[r2SCAN+rVV10] hexagonal As1 Te3 Ti3 (P6_3/m): log moment slope with log volume = 0.78, hydrostatic bulk modulus = 52.2 GPa
[r2SCAN] Zr4CoSi (P4/mcc): log moment slope with log volume = 2.59, hydrostatic bulk modulus = 124 GPa
[r2SCAN] tetragonal As2 Ba1 Cr1 Cu1 (I-4m2): log moment slope with log volume = 0.44, hydrostatic bulk modulus = 58.6 GPa
[r2SCAN] cubic Rh1 Sb1 V1 (F-43m): log moment slope with log volume = 1.56, hydrostatic bulk modulus = 144 GPa
[r2SCAN] monoclinic Cr8 Mo1 V2 (C2/m): log moment slope with log volume = 2.26, hydrostatic bulk modulus = 119 GPa
[r2SCAN] CoNi3 (Pmmm): log moment slope with log volume = 0.57